Computed values

- CsCl-type SiRu [Pm-3m]: PET-OMat-S (machine-learned potential) cell volume V (2 atoms) 25.31 Å³, volume per atom 12.65 Å³
- In2STe2 [P2/m]: BEEF-vdW unit cell volume (10 atoms) 308.8 Å³